According to r2SCAN+U, rhombohedral Rb4NaCe3O8 in R-3m has a shortest Ce–O bond length of 2.30 angstrom, a shortest Na–O bond length of 2.53 angstrom and a shortest Rb–O bond length of 2.82 angstrom.
At the DFT (r2SCAN) level, monoclinic Ba2GdBiO6 in C2/m shows a splitting between the top valence band and the next same-spin band of 0.01 eV.
At the DFT (r2SCAN) level, monoclinic LaRhPdSn2 in P21/m shows a Pd 4d electron count per atom (filled states) of 9.3, a band center ε_4d − E_F of occupied Pd states of -3.24 eV, a Sn 5s electron count per atom (filled states) of 1.3, a band center ε_5s − E_F of occupied Sn states of -7.74 eV, a Sn 5p electron count per atom (filled states) of 2.6 and a band center ε_5p − E_F of occupied Sn states of -2.85 eV.
At the N12-SX level, the (100) surface of Ag2ClBr in Fmm2 (11.2 Å film) shows a theoretical smallest valence-to-conduction band gap at the same k-point of 2.805 eV.